First-principles data

Formula & Space group & Theory & Remark & Result \\
\hline
ordered Cd₀.₂Zn₀.₈S₀.₄Se₀.₆ & Imm2, #44 & PET-OMAD-S (machine-learned potential) & - & cell volume (20 atoms) 442.2 Å³; volume per atom 22.11 Å³ \\
Ca2 Ga1 Sc3 Te8 & Pm, #6 & PET-OMat-S (machine-learned potential) & - & cell volume (14 atoms) 470.5 Å³ \\
Cr1 Cu1 F6 Zn1 & P3̄1c, #163 & PBE+U & - & cell volume (18 atoms) 219.4 Å³; volume per atom 12.19 Å³ \\
Li2MgRuH6 & P-31m & r2SCAN & - & cell volume 104.0 Å³; number of formula units Z 1 \\
ordered Cd₀.₅Mg₀.₅S & Pmn2₁, #31 & vdW-DF3-opt1 & - & cell volume (8 atoms) 189.8 Å³; volume per atom 23.72 Å³ \\
LaScO2Se & Cmcm & r2SCAN & - & cell volume (Z = 4) 362.1 Å³ \\
Sc4HfAg & P4/mmm & r2SCAN+rVV10 & - & cell volume (Z = 1) 136.3 Å³ \\
bromine chloride (BrCl) & C2/m, #12 & r2SCAN+rVV10 & - & cell volume (Z = 4) 225.8 Å³; volume per atom 28.23 Å³ \\
Li1 N3 Si2 & Pbcn, #60 & HSE06 & - & cell volume (Z = 4) 233.3 Å³ \\
F5 K1 Rb1 Sc1 & Pmmm, #47 & r2SCAN & - & cell volume 155.5 Å³; number of atoms in the cell 8 \\
HfPt2S6 & C2/m & rev-vdW-DF2 & - & cell volume 372.4 Å³; number of atoms in the cell 18; volume per atom 20.69 Å³ \\
Fe8 Ni3 Pt2 Rh3 & Amm2, #38 & r2SCAN & doubtful: it relaxed to a cell whose proportions differ from the given one's by over 8% & cell volume (Z = 2) 410.2 Å³; volume per atom 12.82 Å³ \\
Mg3 N4 Sn1 Sr1 & Cm, #8 & r2SCAN & - & cell volume (Z = 2) 254.3 Å³ \\
B2 cobalt monosilicide & - & rMS-RPBEl & - & cell volume 21.33 Å³; number of formula units Z 1 \\
Ga1 In1 Os1 & I4mm, #107 & PET-OMat-S (machine-learned potential) & - & cell volume 101.3 Å³; number of atoms in the cell 6; volume per atom 16.89 Å³ \\
Ni1 O5 Rh1 Sc1 & I4/mmm, #139 & r2SCAN+U & - & cell volume (32 atoms) 409.9 Å³; volume per atom 12.81 Å³ \\